Formula; Symmetry; Theory; Heat capacity at constant pressure at 300 K by a learned potential [J/(mol K)]; lab value
Sc2SnS5; C2/m; a learned potential, quasi-harmonic to first order, at constant pressure, without any electrons' part, on a structure that the potential relaxed and DFT didn't; 180.0; -
ZrGe2; Cmcm; a learned potential, quasi-harmonic to first order, at constant pressure, without any electrons' part, on a structure that the potential relaxed and DFT didn't; 71.4; -
LaSc3ZrSe8; R-3m; a learned potential, quasi-harmonic to first order, at constant pressure, without any electrons' part, on a structure that the potential relaxed and DFT didn't; 309; -
Ag2HfTe3; C2/m; a learned potential, quasi-harmonic to first order, at constant pressure, without any electrons' part, on a structure that the potential relaxed and DFT didn't; 148.2; -
SmBi3Cr4O12; Pm; a learned potential, quasi-harmonic to first order, at constant pressure, on a structure that the potential relaxed and DFT didn't; 402; -
rock-salt ZrN; -; a learned potential, quasi-harmonic to first order, at constant pressure, without any electrons' part, on a structure that the potential relaxed and DFT didn't; 39.4; heat capacity 39.6 J/(mol K) (rock salt)
Mo2BP3O12; P63/m; a learned potential, quasi-harmonic to first order, at constant pressure, without any electrons' part, on a structure that the potential relaxed and DFT didn't; 274; -
Ti2PdCu2; P4/nmm; a learned potential, quasi-harmonic to first order, at constant pressure, without any electrons' part, on a structure that the potential relaxed and DFT didn't; 118.5; -